Simulation summary

Tl3NpI2Br6 [C2/m] by r2SCAN+U => volume 41 Å³ per atom
Fe1 Li1 O4 P1 [#63] by r2SCAN+U => elastic constant (C11) 199 GPa, elastic constant (C12) 74.5 GPa, elastic constant (C13) 73.1 GPa, elastic constant (C22) 229 GPa, elastic constant (C23) 87.7 GPa, elastic constant (C33) 169 GPa
Mn4Fe2PbSi [P-4m2] by OFR2 (remark: doubtful: it includes the strain energy of another functional's geometry) => formation energy 0.1 eV per atom
Ba2TiS4 [P21/m], Ti vacancy by hybrid DFT (HSE06) => transition level above valence band (+2/0) 1.41 eV, transition level below conduction band (+2/0) 1.89 eV, transition level above valence band (0/-2) 2.01 eV, transition level below conduction band (0/-2) 1.29 eV, transition level above valence band (-2/-4) 3.20 eV, transition level below conduction band (-2/-4) 0.11 eV
Al1 P1 [#136], uniaxial [001] strain of +3% by DFT-PBEsol => lowest optical phonon at the zone centre (negative if imaginary) 38.68 cm⁻¹, mean lattice thermal conductivity at 300 K 39.72 W/(m K), lattice thermal conductivity across the c axis at 300 K 32.85 W/(m K), lattice thermal conductivity along the c axis at 300 K 53.47 W/(m K), mean lattice thermal conductivity at 300 K with a single isotope of each element 39.72 W/(m K); vs experiment: unstrained Al1 P1 (F-43m): thermal conductivity = 0.9 W/(cm K) (300 K); unstrained Al1 P1 (zincblende, F-43m): thermal conductivity = 90 W/(m K) (298 K)
monoclinic HfO₂ [#14], N–Sn complex (N_O–Sn_Hf) by hybrid DFT (HSE06) => metastable transition level above valence band (+4/+3) 1.26 eV, metastable transition level below conduction band (+4/+3) 4.43 eV, metastable transition level above valence band (+3/+2) 1.04 eV, metastable transition level below conduction band (+3/+2) 4.64 eV, metastable transition level above valence band (+1/0) 1.76 eV, metastable transition level below conduction band (+1/0) 3.92 eV
CsIO3 [R3m], Si substituting for I, under -1.6% of biaxial strain in the (0001) plane, 14.3% Si by DFT-PBEsol (remark: doubtful) => net spin moment of the cell 0.409 μB, largest spin moment on one atom 0.085 μB
Cd3 Li1 O4 Rb1 [#8] by DFT (r2SCAN) => energy above hull 3 meV/atom, cohesive energy 3.25 eV/atom, density 5.88 g/cm³
Sb2 Sn1 Y4 [#122] by r2SCAN+rVV10 => quadrupole coupling size (Sb) 112 MHz, highest NQR line (Sb) 33.4 MHz
ZrTiZn4 [F-43m], neutral Zn vacancy, 24-atom cell, from the pure elements by AM05 (remark: doubtful: it includes the strain energy of another functional's geometry) => formation energy 2.3 eV
La4 Se1 Sn1 Te2 [#10] by r2SCAN+rVV10 => permittivity at 633 nm (ε1) 4.4, permittivity at 633 nm (ε2) 7.7
Ag1 Pd1 Ti2 [#225], cell parameters taken from Sc₂PdAg by PBEsol+SOC => magnetic moment 0.5 μB per atom
K5CoO2Se [P4/mmm] by r2SCAN+rVV10 => energy above hull 0.0 meV/atom, cohesive energy 3.27 eV/atom, density 2.53 g/cm³
Ga3 Ir1 Sn2 Y3 [#189] by DFT (r2SCAN) => reflectance (450 nm) 52 %, reflectance (550 nm) 53 %, reflectance (633 nm) 53 %, reflectance (650 nm) 54 %
In1 O6 Te1 Zn2 [#15] by hybrid DFT (HSE06) => sizes of the largest moments within atomic spheres (O) 0.12 μB, sizes of the largest moments within atomic spheres (Te) 0.11 μB
La1 Ni1 Sn1 [#62], dilute Mg impurity by DFT (r2SCAN) (remark: it replaces Ni) => heat of solution at saturation 0.75 eV, change of volume 14.2 Å³ per solute atom
Mg4GeSi [P4/mmm] by HSE06 + SOC => undoped Seebeck coefficient (a, 300 K) -55 μV/K, undoped Seebeck coefficient (a, 600 K) 0 μV/K, undoped Seebeck coefficient (a, 900 K) 1 μV/K, undoped Seebeck coefficient (c, 300 K) -201 μV/K, undoped Seebeck coefficient (c, 600 K) -44 μV/K, undoped Seebeck coefficient (c, 900 K) -6 μV/K
Tl2TcBr4Cl2 [C2/m] by r2SCAN+rVV10 shifted to the HSE06 gap => calculated onset above band gap 0.16 eV, onset of direct absorption at 10 per μm 2.80 eV, direct absorption at 589 nm 0.00 per μm, efficiency of an ideal solar cell 0.5 μm thick by direct absorption 9.9 %
Hf₃AlN(010) on top of Li₂Te(110) by r2SCAN+rVV10 with HSE06 band edges (remark: this method failed a lab check: a barrier's change between two metals on one substrate) => electron barrier 1.09 eV, hole barrier 1.83 eV
BaNiGa [P21/c] by DFT (r2SCAN) => nearest neighbours (Ni–Ga) 2.33 Å, nearest neighbours (Ba–Ni) 3.04 Å
La4 Mg1 O12 Ti3 [#2] by r2SCAN+U and HSE06 => static dielectric constant 28
Nb1 V2 [#227] by DFT (r2SCAN) => field gradient Vzz (Nb) 0.00 ×10²¹ V/m², field gradient Vzz (V) 2.77 ×10²¹ V/m², field gradient's asymmetry (V) 0.00, quadrupole coupling size (V) 3.48 MHz, highest NQR line (V) 0.747 MHz
Se8 V5 [#12] by DFT (r2SCAN) => bulk modulus 64 GPa
BaCaAg2As2 [P-3m1], -1% biaxial strain in the (11-20) plane by DFT-PBEsol => lowest optical phonon at the zone centre (negative if imaginary) 24.48 cm⁻¹
Ca1 Cu1 Ga1 Y1 [#216] by SG4 => volume 22 Å³ per atom
C4 F12 O5 Sb2 [#15] by r2SCAN+rVV10 => mean Bader basin volume (Sb) 8.7 Å³, mean Bader basin volume (C) 3.5 Å³, mean Bader basin volume (O) 14.2 Å³, mean Bader basin volume (F) 15.4 Å³
Ba4 P1 Pt1 [#10], -1% (010) biaxial strain by hybrid DFT (HSE06) => lowest optical phonon at the zone centre (negative if imaginary) 47.34 cm⁻¹
CaPtIn4 [Cmcm] by DFT (r2SCAN) => electrons per atom (filled shells, Pt 5d) 9.1, band centre from the Fermi level (filled shells, Pt 5d) -3.51 eV, electrons per atom (filled shells, In 5s) 1.2, band centre from the Fermi level (filled shells, In 5s) -5.56 eV, electrons per atom (filled shells, In 5p) 2.2, band centre from the Fermi level (filled shells, In 5p) -3.15 eV
Pm-3m LaZn(110) on Pnma ScAlO3(001) by r2SCAN+rVV10 (remark: this method failed a lab check: work of separation) => work of separation 1.89 J/m²
Ca1 Cl6 In1 [#225] by DFT (r2SCAN) => formation energy -1.5 eV per atom
Bi3 Rb3 S8 Sn1 [#166] by r2SCAN+rVV10 => electron mass (in the ab plane) 0.48 m_e, electron mass (along c) 0.72 m_e
LaRu3Ni2 [P6/mmm] by DFT (r2SCAN) => elastic constant C33 296.9 GPa, elastic constant C44 67.66 GPa, Poisson's ratio (Hill average) 0.378, longitudinal speed of sound in a polycrystal 5.132 km/s, transverse speed of sound in a polycrystal 2.270 km/s, elastic Debye temperature 302.9 K